| formula | space group | case | functional | result |
|---|---|---|---|---|
| Na3Cr3GeO8 | R-3m | - | r2SCAN+U | abs(C_Q) for Cr 6.29 MHz; highest-frequency Cr NQR line 3.30 MHz; germanium electric field gradient (V_zz) 2.55 ×10²¹ V/m²; EFG asymmetry parameter η at the Ge site 0.04; abs(C_Q) for Ge 12.1 MHz; highest-frequency Ge NQR line 2.02 MHz |
| Ca3SbN | P63/mmc | 121Sb Mössbauer spectrum | DFT-r2SCAN | isomer shift (IS) at the Sb site relative to InSb 1.55 mm/s; Sb quadrupole coupling constant -4.07 mm/s; antimony electric field gradient (V_zz) 9.28 ×10²¹ V/m²; EFG asymmetry parameter η at the Sb site 0.00 |
| Pt5S8Se2 | P-3m1 | Cl_S (site 1 of 4), 1 out of 24 | optB88-vdW | computed largest gap near E_F 0.227 eV; computed energy gap between occupied and unoccupied states 0.000 eV |
| NaNbS2 | P63/mmc | free carriers (electrons) | HSE06 + spin-orbit coupling | Seebeck coefficient S at T = 600 K and doping concentration 1e+18 cm⁻³ -683 μV K⁻¹; Seebeck coefficient S at T = 600 K and doping concentration 1e+19 cm⁻³ -485 μV K⁻¹; Seebeck coefficient S at T = 600 K and doping concentration 1e+20 cm⁻³ -291 μV K⁻¹; Seebeck coefficient S at T = 600 K and doping concentration 1e+21 cm⁻³ -119 μV K⁻¹ |